Computed values

r2SCAN meta-GGA gives BaLaCd2Sn2 (P-3m1) (remark: doubtful: it relaxed to a cell whose proportions differ from the given one's by over 8%) an energy of formation of -0.66 eV per atom. rVV10 gives HfTiPtS6 (Cm) an energy of formation of -1.15 eV per atom. vdW-DF-cx gives Ta2W2CN3 (Pmm2) (remark: doubtful: it includes the strain energy of another functional's geometry) an energy of formation of -0.70 eV per atom. r2SCAN meta-GGA predicts that BiInO3 (R3c) has an energy of formation of -1.54 eV per atom. vdW-DF2 predicts that La2SeF2Cl2 (R-3m) has an energy of formation of -3.35 eV per atom. GGA-PBEsol gives Hf4CrN5 (R-3m) an energy of formation of -1.67 eV per atom. r2SCAN meta-GGA gives KNaSeO4 (I-4) an energy of formation of -1.47 eV per atom. DFT-LDA gives In2AlGa2P4As (Cm) (remark: doubtful: it includes the strain energy of another functional's geometry) an energy of formation of -0.34 eV per atom. GGA-PBEsol gives Mn2Ge (P-62m) an energy of formation of -0.05 eV per atom. TM predicts that TaZrTi2O8 (P422) (remark: doubtful: it includes the strain energy of another functional's geometry) has an energy of formation of -3.08 eV per atom. r2SCAN+U+rVV10 gives LiTlCuBr4 (P-1) an energy of formation of -0.91 eV per atom. r2SCAN-L gives wurtzite CdS (P63mc) an energy of formation of -0.78 eV per atom. Measurements on CdS (P63mc) find a formation enthalpy of -161.9 kJ/mol (hexagonal).